DFT results

According to DFT (r2SCAN), orthorhombic NdZn3 (Pnma) has a SC gap with 4f magnetism ignored of 0.38 meV, a relative width of the SC gap distribution (4f moments ignored) of 17 %, a London magnetic penetration depth with 4f moments neglected of 77 nm, a coherence length ξ neglecting 4f moments of 130 nm, an electronic specific heat coefficient γ including electron-phonon enhancement of 8.7 mJ/(K² mol of formula units) and a spin-summed density of states at the Fermi energy of 0.55 per eV per atom.

According to DFT (r2SCAN), orthorhombic Ho2Ni2Pb (Cmmm) has a SC gap with 4f magnetism ignored of 0.029 meV, a London magnetic penetration depth with 4f moments neglected of 50 nm, a coherence length ξ neglecting 4f moments of 2900 nm, an electronic specific heat coefficient γ including electron-phonon enhancement of 9.4 mJ/(K² mol of formula units), a spin-summed density of states at the Fermi energy of 0.57 per eV per atom and a Drude plasma frequency of 4.7 eV.